compound; symmetry; method; unit cell volume [Å³]; number of formula units Z; volume per atom [Å³]
AgMnTe2; Pna21; DFT (r2SCAN); 493.4; 4; 30.84